orthorhombic TaV$_3$Ir$_2$Co$_4$ in Amm2; PET-OMat-S (machine-learned potential); unit-cell volume (Z = 2) 256.5 Å³
trigonal FeCoPt$_7$ in P312; r2SCAN; unit-cell volume 132.1 Å³; number of atoms in the cell 9
trigonal In$_5$GaPAs$_5$ in P3m1; MACE-MPA-0 (machine-learned potential); unit-cell volume 339.7 Å³; number of formula units Z 1
rhombohedral CsScSe$_2$ in R-3m; PBEsol; unit-cell volume (hexagonal axes, Z = 3) 335.8 Å³
Ag2Ga2SeSTe2 in P1; SevenNet-0 (machine-learned potential); unit-cell volume (8 atoms) 221.2 Å³; volume per atom 27.65 Å³
rhombohedral Hf$_2$CN in R3m; PET-OMat-S (machine-learned potential); unit-cell volume (hexagonal axes, Z = 3) 183.9 Å³
orthorhombic ScMgGaAl in Pmmm; r2SCAN; unit-cell volume 72.80 Å³; number of formula units Z 1
tetragonal PrNiSi in P4/nmm; PET-OMat-S (machine-learned potential); unit-cell volume (6 atoms) 116.6 Å³